At the r²SCAN level, In2 Li1 Pa1 S6 in R3, No. 146 shows an electron effective mass in the ab plane of 12 m₀ and an electron effective mass me* along the c direction of 7.4 m₀.

According to r²SCAN, As1 Au1 O4 in C2/c, No. 15 has an effective electron mass at 21° to the c direction of 2.8 m₀, an electron effective mass m* along a direction tilted 21° from the reciprocal axis a* of 4.8 m₀ and a b-axis electron effective mass of 5.2 m₀.

At the r²SCAN+rVV10 level, Cs3 Se6 Sr2 U1 in C2/m, No. 12 shows a b-axis electron effective mass of 4.4 m₀, a me*[100] of 10 m₀ and an out-of-plane (⊥ ab) electron effective mass m* of 22 m₀.

At the r²SCAN+rVV10 level, Be1 Cr1 Cs2 Se4 in Fddd, No. 70 shows a me*[100] of 1.2 m₀, a b-axis electron effective mass of 6.0 m₀ and an electron effective mass me* along the c direction of 12 m₀.